(101)-oriented tetragonal indium(II) selenide surface [I4/mmm], terminated by Se over In
functional: r2SCAN meta-GGA
surface relaxation Δz of the outer Se atoms (relative to the slab center, outward positive): 0.32 angstrom

triclinic C16H20CuMo6N6O22 [P-1]
functional: r²SCAN+rVV10
elastic constant C11: 80.2 GPa
elastic constant C12: 23.7 GPa
elastic constant C13: 22.0 GPa
elastic constant C22: 52.8 GPa
elastic constant C23: 30.1 GPa
elastic constant C33: 57.0 GPa

P42/mnm MgF2(100) on Fm-3m ZrO2(111)
functional: r²SCAN+rVV10
work of separation W_sep: 1.26 J/m^2
shortest distance across the interface: 1.99 angstrom
potential step due to the interface dipole: 0.30 eV

orthorhombic CaMg2VF8 [Cmmm]
functional: r²SCAN+U
Curie-Weiss temperature θ_CW: -0.45 K